* Sr₂P (No. 166): r2SCAN+rVV10 energy above the hull (EAH) 69 meV/atom, cohesive energy Ec 3.49 eV per atom, density of states at the Fermi level 0.30 per eV per atom, unrenormalized Sommerfeld coefficient γ0 2.16 mJ/(mol K²), density 2.80 g cm⁻³